DFT results

Within PBE+D3(BJ), MoNbS4 [P-6m2, #187] is found to have a unit cell volume of 107.6 Å³ and a number of formula units Z of 1.
CoCu2S4 [Imma] was studied in SevenNet-0 (machine-learned potential), where its unit cell volume equals 449.3 Å³ and its number of formula units Z equals 4.
Within DFT (r2SCAN), Cu2Tl2S3 [Pnma, #62] is found to have a unit cell volume of 619.9 Å³ and a number of formula units Z of 4.
Al4NiRh3 [P4/mmm, #123] was studied in DFT (PBEsol), where its unit cell volume (Z = 1) equals 102.5 Å³.
Within BEEF-vdW, Mo2WSiN2 [P4mm, #99] is found to have a unit cell volume of 71.98 Å³ and a number of atoms in the cell of 6.
Within rigid-ion Morse (force field), SnO2 [Ibam, #72] is found to have a unit cell volume (36 atoms) of 626.1 Å³ and a volume per atom of 17.39 Å³.
IrGe2 [Pnnm] was studied in DFT (r2SCAN), where its unit cell volume equals 102.8 Å³ and its number of formula units Z equals 2.
YAlCO [P63mc] was studied in rev-vdW-DF2, where its unit cell volume (8 atoms) equals 107.1 Å³.
Within vdW-DF2, NiYSi3 [Cmmm, #65] is found to have a unit cell volume (Z = 4) of 350.8 Å³.
AuMn3La2Si4 [P-4m2, #115] was studied in DFT (LDA), where its unit cell volume equals 167.1 Å³ and its number of formula units Z equals 1.
Within DFT (r2SCAN), Sc8AsP5Te2 [Immm, #71] is found to have a unit cell volume (32 atoms) of 658.1 Å³.
W3V2Ta [Amm2, #38] was studied in hybrid DFT (HSE06), where its unit cell volume (Z = 2) equals 182.8 Å³.
HfTiSr2O6 [P4/mmm, #123] was studied in DFT (PBEsol), where its unit cell volume (10 atoms) equals 128.8 Å³.
Sn2TaS6 [P-3m1, #164] was studied in PBE+D3(BJ), where its unit cell volume (9 atoms) equals 189.9 Å³.
Within WC, Li2ZnSiSe2Te2 [C2] is found to have a unit cell volume (Z = 2) of 399.0 Å³.
Zr2ScCo3 [Immm] was studied in DFT (r2SCAN), where its unit cell volume equals 187.4 Å³ and its number of atoms in the cell equals 12.